Calculations on Na₃SrNiGe [#164] with r²SCAN yield a solar absorptance αs (flat surface) of 25 %, a −ε1/ε2 at 633 nm of 1.27, a R(633 nm) of 66 %, a visible light transmission (VLT) at 10 nm film thickness of 63 %, a variation of reflectance R with polarisation at 633 nm of 9 points and a mean imaginary relative permittivity ε″ due to interband transitions in the 800–2500 nm range of 20.9. Calculations on Sc₂PbC [#194] with r²SCAN yield a solar absorptance αs (flat surface) of 48 %, a −ε1/ε2 at 800 nm of 0.00, a R(800 nm) of 54 %, a visible light transmission (VLT) at 10 nm film thickness of 31 %, a variation of reflectance R with polarisation at 800 nm of 19 points and an ωp,mid/ωp,max (principal values) of 1. With r²SCAN+rVV10, we obtain for Lu₂NiSn₆ [#65] a solar absorptance αs (flat surface) of 35 %, a −ε1/ε2 at 633 nm of 0.18, a R(633 nm) of 62 %, a visible light transmission (VLT) at 10 nm film thickness of 17 %, a variation of reflectance R with polarisation at 633 nm of 6 points and a mean imaginary relative permittivity ε″ due to interband transitions in the 800–2500 nm range of 46.5. Calculations on Li₃Sn [#166] with r²SCAN yield a solar absorptance αs (flat surface) of 51 %, a −ε1/ε2 at 800 nm of 0.00, a R(800 nm) of 26 %, a visible light transmission (VLT) at 10 nm film thickness of 40 %, a variation of reflectance R with polarisation at 800 nm of 22 points and an ωp,mid/ωp,max (principal values) of 0.79. Calculations on TiAl3-type Pd₃In [#139] with r²SCAN yield a solar absorptance αs (flat surface) of 36 %, a −ε1/ε2 at 532 nm of 0.51, a R(532 nm) of 61 %, a visible light transmission (VLT) at 10 nm film thickness of 25 % and a variation of reflectance R with polarisation at 532 nm of 1 points. With r²SCAN, we obtain for BaPtP [#198] a solar absorptance αs (flat surface) of 58 %, a −ε1/ε2 at 800 nm of 0.00, a R(800 nm) of 35 %, a visible light transmission (VLT) at 10 nm film thickness of 33 %, a variation of reflectance R with polarisation at 800 nm of 0 points and an ωp,mid/ωp,max (principal values) of 1. Calculations on Nb2Se3 [P21/m] with r²SCAN+rVV10 yield a solar absorptance αs (flat surface) of 59 %, a −ε1/ε2 at 633 nm of 0.00 and a R(633 nm) of 39 %. With r²SCAN+rVV10, we obtain for dititanium trioxide [#63] (wavelength: 633, thickness: 10) a solar absorptance αs (flat surface) of 59 %, a visible light transmission (VLT) at 10 nm film thickness of 48 %, a bandwidth of hyperbolic dispersion of 0.00 eV and a variation of reflectance R with polarisation at 633 nm of 24 points. With r²SCAN, we obtain for IrBe2Al [Fm-3m] a solar absorptance αs (flat surface) of 30 %, a −ε1/ε2 at 633 nm of 1.68, a R(633 nm) of 74 %, a visible light transmission (VLT) at 10 nm film thickness of 55 %, a variation of reflectance R with polarisation at 633 nm of 0 points and an ωp,mid/ωp,max (principal values) of 1. With r²SCAN, we obtain for Sr₂MgCd₂ [#12] a solar absorptance αs (flat surface) of 30 %, a −ε1/ε2 at 350 nm of 0.61, a R(350 nm) of 46 %, a visible light transmission (VLT) at 10 nm film thickness of 47 %, a variation of reflectance R with polarisation at 350 nm of 2 points and an ωp,mid/ωp,max (principal values) of 0.99. Calculations on CaPdZn [Pnma] with r²SCAN yield a solar absorptance αs (flat surface) of 34 %, a −ε1/ε2 at 633 nm of 0.54, a R(633 nm) of 65 %, a visible light transmission (VLT) at 10 nm film thickness of 31 %, a variation of reflectance R with polarisation at 633 nm of 13 points and an ωp,mid/ωp,max (principal values) of 0.84. Calculations on ZrSiI [P4/nmm] with r²SCAN+rVV10 yield a solar absorptance αs (flat surface) of 60 %, a −ε1/ε2 at 633 nm of 0.00, a R(633 nm) of 39 %, a visible light transmission (VLT) at 10 nm film thickness of 44 % and a variation of reflectance R with polarisation at 633 nm of 11 points. Calculations on LiPtGa₂ [#225] with r²SCAN yield a solar absorptance αs (flat surface) of 33 %, a −ε1/ε2 at 800 nm of 1.32, a R(800 nm) of 76 %, a visible light transmission (VLT) at 10 nm film thickness of 42 %, a variation of reflectance R with polarisation at 800 nm of 0 points and an ωp,mid/ωp,max (principal values) of 1. With r²SCAN, we obtain for Mg₃AuGa₂Al₃ [#189] a solar absorptance αs (flat surface) of 32 %, a −ε1/ε2 at 300 nm of 1.32, a R(300 nm) of 71 %, a visible light transmission (VLT) at 10 nm film thickness of 13 %, a variation of reflectance R with polarisation at 300 nm of 15 points and an ωp,mid/ωp,max (principal values) of 0.83. With r²SCAN, we obtain for ScNbB₄ [#191] a solar absorptance αs (flat surface) of 44 %, a −ε1/ε2 at 800 nm of 0.00, a R(800 nm) of 56 % and a visible light transmission (VLT) at 10 nm film thickness of 21 %. With r²SCAN, we obtain for BaPtGa [#198] a solar absorptance αs (flat surface) of 54 %, a −ε1/ε2 at 532 nm of 0.00, a R(532 nm) of 48 % and a visible light transmission (VLT) at 10 nm film thickness of 29 %. Calculations on CaPtSn [#216] with r²SCAN yield a solar absorptance αs (flat surface) of 40 %, a −ε1/ε2 at 633 nm of 0.87, a R(633 nm) of 55 % and a visible light transmission (VLT) at 10 nm film thickness of 60 %. With r²SCAN+rVV10, we obtain for NaTh₂Se₆ [#25] a solar absorptance αs (flat surface) of 63 %, a −ε1/ε2 at 633 nm of 0.00, a R(633 nm) of 36 % and a variation of reflectance R with polarisation at 633 nm of 44 points. Calculations on LuPdGe [#189] with r²SCAN yield a solar absorptance αs (flat surface) of 47 %, a −ε1/ε2 at 633 nm of 0.06, a R(633 nm) of 59 % and a visible light transmission (VLT) at 10 nm film thickness of 26 %. With r²SCAN, we obtain for Na₁₁Hg₂Cd₂ [#21] a solar absorptance αs (flat surface) of 17 %, a −ε1/ε2 at 555 nm of 3.44, a R(555 nm) of 81 %, a visible light transmission (VLT) at 10 nm film thickness of 64 %, a variation of reflectance R with polarisation at 555 nm of 20 points and an ωp,mid/ωp,max (principal values) of 0.57. With r²SCAN+rVV10, we obtain for KZr₂Te₆ [#71] a solar absorptance αs (flat surface) of 59 %, a −ε1/ε2 at 633 nm of 0.00 and a R(633 nm) of 33 %.